- ScCo2NiC (P4/mmm): r2SCAN+SOC nickel orbital moment m_orb for S ∥ c 0.013 Bohr magnetons, carbon orbital moment m_orb for S ∥ c 0.002 Bohr magnetons, Co orbital magnetic moment (spin quantization axis along a) 0.039 Bohr magnetons
- V5Mo4Co (P4/mmm): r2SCAN+SOC cobalt orbital moment m_orb for S ∥ c 0.053 Bohr magnetons, Co orbital magnetic moment (spin quantization axis along a) 0.051 Bohr magnetons
- WFe4Ru (F-43m): r2SCAN+SOC W orbital magnetic moment (spin quantization axis along a) -0.059 Bohr magnetons, Fe orbital magnetic moment (spin quantization axis along a) 0.098 Bohr magnetons, Ru orbital magnetic moment (spin quantization axis along a) 0.079 Bohr magnetons
- HfCoIrGa (F-43m): r2SCAN+SOC Co orbital magnetic moment (spin quantization axis along a) 0.040 Bohr magnetons
- Ca2FeIr2 (Immm): r2SCAN+SOC iron orbital moment m_orb for S ∥ c 0.073 Bohr magnetons
- CuC10N4H4S4Cl2 (P-1): r2SCAN+SOC m_orb(Cu) for M ∥ [0.34 1 0.84] 0.021 Bohr magnetons, m_orb(Cu) for M ∥ [1 0.47 −0.25] 0.024 Bohr magnetons
- MgFePdPt (F-43m): r2SCAN+SOC Fe orbital magnetic moment (spin quantization axis along a) 0.021 Bohr magnetons, Pd orbital magnetic moment (spin quantization axis along a) 0.019 Bohr magnetons, Pt orbital magnetic moment (spin quantization axis along a) 0.067 Bohr magnetons
- TiCoNiSi (F-43m): r2SCAN+SOC Co orbital moment for magnetization along [1 −1 1] 0.032 Bohr magnetons, Ni orbital moment for magnetization along [1 −1 1] 0.011 Bohr magnetons, Ni orbital moment for magnetization along [110] 0.010 Bohr magnetons
- Ti2Mn3Ga (P63/mmc): r2SCAN+SOC Ti orbital magnetic moment (spin quantization axis along a) -0.007 Bohr magnetons, titanium orbital moment m_orb for S ∥ c -0.007 Bohr magnetons
- Mg4CoZn (I4/mcm): r2SCAN+SOC cobalt orbital moment m_orb for S ∥ c 0.080 Bohr magnetons, Co orbital magnetic moment (spin quantization axis along a) 0.080 Bohr magnetons
- MnVTe4 (P2/m): r2SCAN+SOC orbital magnetic moment of vanadium with spins along the b axis -0.031 Bohr magnetons
- Zr2MnFe (Fm-3m): r2SCAN+SOC Zr orbital magnetic moment (spin quantization axis along a) -0.018 Bohr magnetons, Mn orbital magnetic moment (spin quantization axis along a) -0.009 Bohr magnetons, Fe orbital magnetic moment (spin quantization axis along a) 0.047 Bohr magnetons